Simulation summary

r2SCAN+rVV10 gives amorphous B₀.₃₂Ge₀.₂₃Zr₀.₂₃Si₀.₂₂O₁.₈₄ (remark: a learned potential made the glass) a vibrational entropy (300 K) of 1.98 k_B per atom and a zero-point vibrational energy of 96.8 meV atom⁻¹.
r2SCAN predicts that amorphous Fe49Co27Ta18B6 (remark: a learned potential made the glass) has a vibrational entropy (300 K) of 3.68 k_B per atom and a zero-point vibrational energy of 37.5 meV atom⁻¹.
r2SCAN+rVV10 gives amorphous Zr₀.₆₂Ta₀.₂₄Hf₀.₁₄O₂.₁₂ (remark: a learned potential made the glass) a vibrational entropy (300 K) of 2.32 k_B per atom and a zero-point vibrational energy of 69.5 meV atom⁻¹.
r2SCAN+rVV10 gives amorphous Ta₀.₅₆Pb₀.₂₉Ti₀.₀₈Ge₀.₀₇O₁.₉₉ (remark: a learned potential made the glass) a vibrational entropy (300 K) of 2.81 k_B per atom and a zero-point vibrational energy of 65.7 meV atom⁻¹.
r2SCAN+rVV10 predicts that amorphous C58H37Si5 at 2.459 g/cm³ (remark: a learned potential made the glass; the glass is under strong stress) has a vibrational entropy (300 K) of 0.535 k_B per atom and a zero-point vibrational energy of 221 meV atom⁻¹.
r2SCAN+rVV10 predicts that amorphous Si67C33 at 2.352 g/cm³ (remark: a learned potential made the glass) has a vibrational entropy (300 K) of 1.76 k_B per atom and a zero-point vibrational energy of 82.2 meV atom⁻¹.
r2SCAN+rVV10 gives amorphous hafnium zirconium lanthanum oxynitride (Hf₀.₃₉Zr₀.₃₆La₀.₂₅O₁.₇₁₁N₀.₁₀₉) (remark: a learned potential made the glass) a vibrational entropy (300 K) of 2.57 k_B per atom and a zero-point vibrational energy of 63.2 meV atom⁻¹.
r2SCAN+rVV10 predicts that amorphous Al58Si35Ba7 oxide (remark: a learned potential made the glass) has a vibrational entropy (300 K) of 1.78 k_B per atom and a zero-point vibrational energy of 93.7 meV atom⁻¹.
r2SCAN+rVV10 predicts that amorphous hafnium zirconium oxynitride (Hf₀.₇₉Zr₀.₂₁O₁.₇₉₇N₀.₁₃₅) (remark: a learned potential made the glass) has a vibrational entropy (300 K) of 2.44 k_B per atom and a zero-point vibrational energy of 67.5 meV atom⁻¹.
r2SCAN+rVV10 predicts that amorphous Si₀.₅₄Na₀.₃Zr₀.₁₆O₁.₅₅ (remark: a learned potential made the glass) has a vibrational entropy (300 K) of 2.13 k_B per atom and a zero-point vibrational energy of 86.8 meV atom⁻¹.
r2SCAN+rVV10 gives amorphous Al₀.₇₅Sr₀.₂₅O₁.₃₈ (remark: a learned potential made the glass) a vibrational entropy (300 K) of 2.01 k_B per atom and a zero-point vibrational energy of 82.0 meV atom⁻¹.
r2SCAN+rVV10 gives amorphous Li₂O-B₂O₃ (molar ratio 47.7:52.3) (remark: a learned potential made the glass) a vibrational entropy (300 K) of 1.58 k_B per atom and a zero-point vibrational energy of 110 meV atom⁻¹.
r2SCAN gives amorphous Cu₀.₃₄Zr₀.₂₃P₀.₂₂Fe₀.₂₁ (remark: a learned potential made the glass) a vibrational entropy (300 K) of 3.79 k_B per atom and a zero-point vibrational energy of 35.6 meV atom⁻¹.
r2SCAN gives amorphous Fe₀.₆₆B₀.₁₇C₀.₀₉Co₀.₀₈ (remark: a learned potential made the glass) a vibrational entropy (300 K) of 2.83 k_B per atom and a zero-point vibrational energy of 52.5 meV atom⁻¹.
r2SCAN+rVV10 gives amorphous Zr₀.₅₄La₀.₄₆O₁.₇₇ (remark: a learned potential made the glass) a vibrational entropy (300 K) of 2.69 k_B per atom and a zero-point vibrational energy of 59.3 meV atom⁻¹.
r2SCAN+rVV10 gives amorphous Sn₀.₄₇Ga₀.₄₅Zn₀.₀₈O₁.₇ (remark: a learned potential made the glass) a vibrational entropy (300 K) of 2.33 k_B per atom and a zero-point vibrational energy of 69.3 meV atom⁻¹.
r2SCAN+rVV10 predicts that amorphous HfSiOx (Hf:Si = 88:12) (remark: a learned potential made the glass) has a vibrational entropy (300 K) of 2.35 k_B per atom and a zero-point vibrational energy of 72.1 meV atom⁻¹.
r2SCAN+rVV10 gives amorphous Sb₀.₄₈Te₀.₄₄Ga₀.₀₈ (remark: a learned potential made the glass) a vibrational entropy (300 K) of 5.85 k_B per atom and a zero-point vibrational energy of 18.3 meV atom⁻¹.
r2SCAN gives amorphous Ta₀.₅₉Nb₀.₂₃Al₀.₁₈ (remark: a learned potential made the glass; some cells are partly ordered) a vibrational entropy (300 K) of 4.37 k_B per atom and a zero-point vibrational energy of 29.7 meV atom⁻¹.
r2SCAN+rVV10 gives amorphous Si₀.₄₅Y₀.₃₅B₀.₂O₁.₇₂ (remark: a learned potential made the glass) a vibrational entropy (300 K) of 1.92 k_B per atom and a zero-point vibrational energy of 94.7 meV atom⁻¹.
r2SCAN+rVV10 predicts that amorphous Zr₀.₅Al₀.₂₈Hf₀.₁₆Nb₀.₀₆O₁.₈₉ (remark: a learned potential made the glass) has a vibrational entropy (300 K) of 2.10 k_B per atom and a zero-point vibrational energy of 74.1 meV atom⁻¹.
r2SCAN+rVV10 gives amorphous Zn₀.₄₆Sn₀.₂₃In₀.₁₇W₀.₁₄O₁.₅₉ (remark: a learned potential made the glass) a vibrational entropy (300 K) of 2.66 k_B per atom and a zero-point vibrational energy of 64.4 meV atom⁻¹.
r2SCAN+rVV10 gives amorphous silicon boron oxynitride (Si₀.₈B₀.₂O₀.₃₉₁N₁.₀₀₆) (remark: a learned potential made the glass) a vibrational entropy (300 K) of 1.23 k_B per atom and a zero-point vibrational energy of 115 meV atom⁻¹.
r2SCAN+rVV10 predicts that amorphous Si₀.₇₄N₀.₁₇O₀.₀₉ (density 2.383 g/cm³) (remark: a learned potential made the glass) has a vibrational entropy (300 K) of 2.04 k_B per atom and a zero-point vibrational energy of 76.9 meV atom⁻¹.
r2SCAN+rVV10 predicts that amorphous Ti₀.₃₆Ge₀.₃₁Hf₀.₂₆La₀.₀₇O₁.₉₆ (remark: a learned potential made the glass) has a vibrational entropy (300 K) of 2.27 k_B per atom and a zero-point vibrational energy of 73.3 meV atom⁻¹.
r2SCAN gives amorphous Co₀.₇₃B₀.₂₂Sc₀.₀₅ (remark: a learned potential made the glass) a vibrational entropy (300 K) of 3.01 k_B per atom and a zero-point vibrational energy of 49.4 meV atom⁻¹.
r2SCAN+rVV10 gives amorphous Hf36Nb29Y29Si6 oxide (remark: a learned potential made the glass) a vibrational entropy (300 K) of 2.36 k_B per atom and a zero-point vibrational energy of 69.7 meV atom⁻¹.
r2SCAN+rVV10 predicts that amorphous La₀.₇₉Zr₀.₂₁Ox (remark: a learned potential made the glass) has a vibrational entropy (300 K) of 3.05 k_B per atom and a zero-point vibrational energy of 51.6 meV atom⁻¹.
r2SCAN+rVV10 gives amorphous S₀.₅Sb₀.₂₇Se₀.₁₈Ge₀.₀₅ (remark: a learned potential made the glass) a vibrational entropy (300 K) of 4.49 k_B per atom and a zero-point vibrational energy of 32.3 meV atom⁻¹.
r2SCAN+rVV10 predicts that amorphous Sn56Si20Mg19Ga5 oxide (remark: a learned potential made the glass) has a vibrational entropy (300 K) of 2.16 k_B per atom and a zero-point vibrational energy of 76.8 meV atom⁻¹.
r2SCAN+rVV10 predicts that amorphous BH (atomic ratio B:H = 59:41, density 1.820 g/cm³) (remark: a learned potential made the glass; the glass is under strong stress) has a vibrational entropy (300 K) of 0.624 k_B per atom and a zero-point vibrational energy of 188 meV atom⁻¹.
r2SCAN+rVV10 predicts that non-crystalline HfO2-Al2O3-La2O3-TiO2 (molar ratio 43.4:16.4:15.1:25) (remark: a learned potential made the glass) has a vibrational entropy (300 K) of 2.35 k_B per atom and a zero-point vibrational energy of 70.7 meV atom⁻¹.